Calculated properties

When NbFeRuPt intermetallic in Pmmm is calculated with DFT (r2SCAN) (remark: metallic, and in good metals electrons carry most of the heat), the bulk over shear modulus is 2.13, the longitudinal sound speed is 5.52 km/s, the transverse sound speed is 2.96 km/s, the mean sound speed is 3.31 km/s, the Debye temperature is 403 K and the minimum lattice thermal conductivity is 1.1 W/(m K).
We ran DFT (r2SCAN) on Sr₂Zn₂Ga intermetallic in C2/m (remark: metallic, and in good metals electrons carry most of the heat) and found that its bulk over shear modulus is 1.64, its longitudinal sound speed is 3.57 km/s, its transverse sound speed is 2.07 km/s, its mean sound speed is 2.30 km/s, its Debye temperature is 230 K and its minimum lattice thermal conductivity is 0.48 W/(m K).